Calculated properties

PBEsol predicts that Cd2HgZnTe4 in Pm has a volume of 32.6 Å³/atom.